Simulation summary

Within DFT-r2SCAN, the (1 1 1) antiperovskite Sc₃InN surface (top layer N, then Sc₃In and, on the other side, top layer Sc₃In, then N) is found to have an averaged surface energy E_surf of 1.82 J/m² and an azimuthally averaged mean surface stress (tensile > 0) of 0.2 N/m.